DFT results

When GaIn2Sb3 [#119] is calculated with MACE-MPA-0 (machine-learned potential), the volume of the conventional unit cell is 407.0 Å³ and the number of formula units Z is 2.
When InHf3N [#221] is calculated with SCAN, the unit cell volume (5 atoms) is 86.76 Å³.